DFT results

| Compound | Space group | Method | Remark | Net magnetic moment [μB per formula unit] |
|---|---|---|---|---|
| Mn2NiO3 | P-3m1 | HSEsol | - | 0.00 |
| Cu2HgSnSe4 | P-42m | r2SCAN+rVV10 | - | 0.00 |
| Hf2PtCu | P2_1/m | r2SCAN meta-GGA | - | 0.00 |
| IrNi6CuAg4 | Imm2 | GGA-PBEsol | another spin order may be lower | 2.36 |
| NaPtSc6I12 | R-3 | r2SCAN+rVV10 | the magnetic order is undecided | 1.0 |
| Na3UTi2S6 | C2/m | r2SCAN meta-GGA | - | 0.00 |
| NiMnVO5 | C2/c | r2SCAN meta-GGA | - | 2.0 |
| PtSi2As4 | R-3m | r2SCAN+rVV10 | - | 0.00 |